Co1 I4 Ni1 (C2/m) / rev-vdW-DF2 (remark: another spin order may be lower) / total magnetic moment per formula unit 2.77 μB
Fe1 Ga5 Rh6 (Cmmm) / DFT-r2SCAN / total magnetic moment per formula unit 0.00 μB
Ba3CoPtO6 (C2/c) / DFT-r2SCAN (remark: another spin order may be lower) / total magnetic moment per formula unit 3.00 μB
La3 Mg2 Pd6 (Im-3m) / DFT-r2SCAN / total magnetic moment per formula unit 1.16 μB